rhombohedral TiVO3 (space group R3c, No. 161), start: r²SCAN by G0W0@r2SCAN -> CBM spin splitting (G0W0, r²SCAN starting point) 0.00 eV, VBM spin splitting from G0W0 with an r2SCAN starting point 0.00 eV